DFT results

| formula | system | theory | lowest optical phonon at the zone centre (negative if imaginary) [cm⁻¹] |
|---|---|---|---|
| L10 titanium aluminide | -1% axial strain in the [001] direction | r²SCAN | 283.6 |